Calculated properties

At the r2SCAN level, Rb4HgGa12Sb6P4 (space group I-43m) shows a volume of the conventional unit cell of 1351 Å³ and a number of formula units Z of 2.
At the SCAN+rVV10 level, orthorhombic ZrTe5 (space group No. 63) shows a cell volume (Z = 4) of 807.0 Å³.